DFT results

| formula | space group | method | E$_{abs}$(Pb²⁺, A band) [eV] |
|---|---|---|---|
| BaScSiO$_4$F | C2/c | r²SCAN with spin-orbit coupling, ΔSCF scaled to measurement | 4.58 |